LiGe in No. 123, compare: structure by PBEsol against the same structure => energy in PBEsol above the lower structure in its try's report -1 meV per atom